Computed values

| formula | space group | functional | remark | result |
|---|---|---|---|---|
| Zr3Ir2RhGa3 | P-62m | r²SCAN+SOC | - | volume of the conventional unit cell (9 atoms) 153.6 Å³ |
| LaPdSb | F$\bar{4}$3m, No. 216 | r2SCAN | - | volume of the conventional unit cell 318.5 Å³; number of formula units Z 4 |
| CdAsS$_{2}$Br | C2/m, No. 12 | vdW-DF | - | unit cell volume 517.9 Å³; number of atoms in the cell 20 |
| CdZnS2 | P-4m2 | PET-MAD-S 1.6 (machine-learned potential) | - | cell volume 89.18 Å³; number of atoms in the cell 4 |
| Ca$_{2}$N | R$\bar{3}$m, No. 166 | PBEsol | - | unit cell volume (hexagonal axes, Z = 3) 208.6 Å³ |
| MgCd$_{3}$Te$_{4}$ | I$\bar{4}$2m, No. 121 | PET-MAD-S 1.6 (machine-learned potential) | - | unit-cell volume 556.2 Å³; number of atoms in the cell 16; volume per atom 34.76 Å³ |
| SiSn | P63mc | r2SCAN | - | unit cell volume 217.3 Å³; number of atoms in the cell 8; volume per atom 27.16 Å³ |
| Ba$_{2}$Si$_{3}$Ge | Imm2, No. 44 | PBEsol | - | volume of the conventional unit cell 304.9 Å³; number of atoms in the cell 12 |
| Cd$_{4}$HgS$_{3}$Te$_{2}$ | R3m, No. 160 | PBEsol+D3(BJ) | - | unit cell volume (hexagonal axes) 838.1 Å³; number of formula units Z 3 |
| Co2Si-type Ni$_{2}$Ge | - | SevenNet-0 (machine-learned potential) | - | unit cell volume (12 atoms) 142.7 Å³ |
| HfZn$_{3}$Al$_{2}$Ga | C2/m, No. 12 | SevenNet-0 (machine-learned potential) | - | unit cell volume (14 atoms) 256.8 Å³ |
| GaSc$_{5}$N$_{6}$ | Amm2, No. 38 | PET-OMAD-S (machine-learned potential) | - | unit-cell volume 307.0 Å³; number of atoms in the cell 24 |
| C15 TaV$_{2}$ | Fd$\bar{3}$m, No. 227 | revTPSS | - | unit cell volume 352.8 Å³; number of atoms in the cell 24; volume per atom 14.70 Å³ |
| Hf2Zr2CN3 | P3m1 | MACE-MPA-0 (machine-learned potential) | - | cell volume 97.95 Å³; number of formula units Z 1 |
| PtPdMn$_{4}$ | R$\bar{3}$m, No. 166 | PET-OMat-S (machine-learned potential) | not the ground state | cell volume V (hexagonal axes) 268.8 Å³; number of formula units Z 3 |
| BaAg$_{2}$AlSe$_{4}$ | I$\bar{4}$2m, No. 121 | HSE06 | - | unit cell volume 418.4 Å³; number of atoms in the cell 16; volume per atom 26.15 Å³ |